Computed values

formula & space group & functional & result \\
\hline
AgMgBa & I4/mmm & PBEsol & (ρλ)_ab 15.73 10⁻¹⁶ Ω m²; ρ$_{0λ}$ along c 43.01 10⁻¹⁶ Ω m²; Poisson's ratio (Hill) 0.320; longitudinal sound velocity v$_l$ (polycrystalline) 2.820 km s⁻¹; polycrystalline transverse sound velocity 1.452 km s⁻¹; elastic-constant Debye temperature T$_D$ 155.4 K \\
TiZrHfN$_2$ & R3m & PBEsol & (ρλ)_ab 25.80 10⁻¹⁶ Ω m²; ρ$_{0λ}$ along c 14.41 10⁻¹⁶ Ω m²; Poisson's ratio (Hill) 0.259; longitudinal sound velocity v$_l$ (polycrystalline) 6.465 km s⁻¹; polycrystalline transverse sound velocity 3.685 km s⁻¹; elastic-constant Debye temperature T$_D$ 519.2 K \\
ZnNb & P4/mmm & WC & (ρλ)_ab 7.418 10⁻¹⁶ Ω m²; ρ$_{0λ}$ along c 21.56 10⁻¹⁶ Ω m² \\
La2Rh & R-3m & r2SCAN & (ρλ)_ab 12.54 10⁻¹⁶ Ω m²; ρ$_{0λ}$ along c 16.72 10⁻¹⁶ Ω m² \\